Calculated properties

r2SCAN gives Nb7Ir (R-3m) a conventional cell volume (hexagonal axes, 48 atoms) of 833.9 Å³ and a volume per atom of 17.37 Å³.

PBEsol predicts that Ca3MgSc2Ag6 (I4mm, #107) has a cell volume V (24 atoms) of 513.9 Å³.